Simulation summary

## TaRuRhIr (#47)
DFT-r2SCAN results
ħω_p (intraband, unscreened): 6.09 eV
unscreened plasma energy (minimum over polarisation directions): 5.56 eV
first (lowest) plasmon energy: 13.77 eV
percentage of solar radiation absorbed by an opaque slab: 38 %
luminous transmittance of a 10 nm thick film: 12 %
hyperbolic bandwidth: 0.00 eV

## BaSrCaMg (#99)
DFT-r2SCAN results
bulk/shear modulus ratio: 2.00
compressional wave velocity: 3.10 km/s
transverse acoustic velocity: 1.70 km/s
vm: 1.89 km/s
TD: 157 K
κL,min: 0.28 W/(m K)

## La2MgPtO6 (P21/c)
strained cells' stresses (r²SCAN) results
longitudinal elastic modulus (AMSET input): 253 GPa

## barium cyanate (BaC2O2N2) (#167)
DFT-r2SCAN results
conduction-band Fröhlich electron–phonon coupling constant: 6.37
hole Fröhlich coupling constant: 16.0
average LO phonon energy: 39 meV

## pirquitasite (silver zinc tin sulfide) (#82), interstitial H atom (H_i)
r²SCAN with HSE06 band edges results
charge-state transition level (+/-) referenced to the VBM: 1.49 eV
charge-state transition level (+/-) under the CBM: 0.14 eV

## trifluoramine oxide (NOF3) (#14), (30-2) surface
r²SCAN+rVV10 results
surface energy γ: 0.10 J/m^2

## Pd2Au6Al(100) slab (#12), 7.0 Å thick layer
DFT-r2SCAN results
vacuum work function: 4.95 eV

## Na2CaMnAl2(PO4)2(OH)2F4 (#2)
r²SCAN+U results
zz component of the H electric-field-gradient tensor in its principal axis system: 3.51 ×10²¹ V/m²
(Vxx − Vyy)/Vzz at the H site: 0.08
H quadrupolar coupling constant CQ (absolute value): 0.243 MHz
highest H NQR frequency: 0.187 MHz
zz component of the P electric-field-gradient tensor in its principal axis system: 0.83 ×10²¹ V/m²
(Vxx − Vyy)/Vzz at the P site: 0.32

## LaCeH2Cl4 (P-6m2)
r²SCAN+rVV10 results
energy above the hull (EAH): 1 meV/atom
crystal binding energy relative to isolated atoms: 4.43 eV per atom
volumetric mass density: 3.94 g/cm3

## Mg2Ti2Se5 (C2/m)
r²SCAN+rVV10 results
maximum local magnetic moment: 0.57 Bohr magnetons
magnetization: 0.00 T
absolute value of the spin polarization at EF: 6 %

## PtSeSO8 (#8)
PET-OMat-S+D3(BJ) (machine-learned potential) results
V/N: 14.1 Å³/atom

## CaMgIn3 (I-4m2)
DFT-r2SCAN results
zz component of the Ca electric-field-gradient tensor in its principal axis system: 1.02 ×10²¹ V/m²
(Vxx − Vyy)/Vzz at the Ca site: 0.00
Ca quadrupolar coupling constant CQ (absolute value): 1.00 MHz
highest Ca NQR frequency: 0.215 MHz
zz component of the Mg electric-field-gradient tensor in its principal axis system: -0.92 ×10²¹ V/m²
(Vxx − Vyy)/Vzz at the Mg site: 0.00

## Zr2Ir4GaSi3 (#115)
DFT-r2SCAN results
reflectance at a wavelength of 450 nm: 49 %
reflectance at a wavelength of 550 nm: 48 %
reflectance at a wavelength of 633 nm: 45 %
reflectance at a wavelength of 650 nm: 45 %

## SnAu2F8 (#2), isolated sheet, layer number N = 1
rVV10 results
cleaving energy: 0.33 J/m^2

## La2NiZn (#38)
DFT-r2SCAN results
magnetization M: 0.00 μB per atom

## cubic CdF2(110)/monoclinic Ca3WO6(001) heterojunction
r²SCAN+rVV10 with HSE06 band edges results
VBM of the film relative to the substrate: -2.36 eV
CBM of the film relative to the substrate: -1.76 eV

## Co2In3 (P-3m1), Fe substituting for Co, 1 in 12
DFT-PBEsol results
remark: doubtful
total spin moment per cell: 6.478 Bohr magnetons

## RbCaVI2Cl4 (#5), NM calculation
WC results
remark: doubtful: it includes the strain energy of another functional's geometry
energy difference E − EFM (reference initialized as FM): 976.5 meV per V atom

## wurtzite AlSb (P63mc), Be on Al's site
DFT-HSE06 results
charge-state transition level (0/-) referenced to the VBM: 0.05 eV
charge-state transition level (0/-) under the CBM: 1.59 eV

## HoI2Cl (C2/m)
r²SCAN+rVV10 results
remark: 4f levels left out
energy above the hull (EAH): 20 meV/atom
volumetric mass density: 4.80 g/cm3
ΔHf (incl. SOC): -1.934 eV per atom

## C12H12N2O5SZn (#2)
r²SCAN+rVV10 results
electron effective mass me* at 9° from c: 4.9 m₀
electron effective mass m* along a direction tilted 14° from the reciprocal axis a*: 10 m₀

## tetragonal LiMnO2 (I41/amd)
r²SCAN+U results
distance between the nearest manganese and oxygen atoms: 1.93 Å
distance between the nearest lithium and oxygen atoms: 2.08 Å

## Th2NBiO (I-4m2)
MACE-MPA-0 (machine-learned potential) results
C44: 31.43 GPa
Voigt-Reuss-Hill Poisson ratio ν_VRH: 0.288
longitudinal sound speed in the polycrystalline material: 3.740 km/s
isotropic aggregate VS: 2.040 km/s
Debye temperature (elastic): 243.5 K

## BaOsFeO6 (P312), neutral O interstitial, 27-atom cell
DFT-r2SCAN results
largest host-atom relaxation distance: 0.196 Å

## V2NiPd (#123)
DFT-r2SCAN results
real part of the dielectric function at 633 nm: 1.4
imaginary relative permittivity (2nk) at 633 nm: 28

## CN (#58), under uniaxial strain of +1% in the [010] direction
optB88-vdW results
softest optical mode frequency at q = 0 (negative if unstable): 296.1 cm⁻¹

## Ti8CN4 (#166)
DFT-r2SCAN results
free-carrier plasma frequency: 3.27 eV
r.m.s. Fermi speed: 3.04 ×10⁵ m/s
electrical resistivity times electron MFP: 14.5 ×10⁻¹⁶ Ω m²
minimum plasma frequency: 2.85 eV
ħω_p (max): 3.46 eV
ρ × λ (best axis): 13.4 ×10⁻¹⁶ Ω m²

## La5Te4Br (#166)
r²SCAN+rVV10 results
bulk elastic modulus: 60 GPa

## C7H16N2O9 (#18)
r²SCAN+rVV10 results
VB1–VB2 splitting: 0.00 eV

## NiAs-type aluminum phosphide(10-10) slab, top layer P, then 2 Al
DFT-r2SCAN results
vacuum work function: 5.92 eV

## MnScInS4 (#74)
DFT-r2SCAN results
shear modulus μ: 27.7 GPa
Young's modulus: 74.1 GPa
Poisson's ratio σ: 0.34
volumetric mass density: 3.73 g/cm3
inverse volume compressibility: 76.5 GPa
universal anisotropy factor AU: 0.86

## Ti4MoC2N3 (R3m)
DFT-PBEsol results
V/N: 9.6 Å³/atom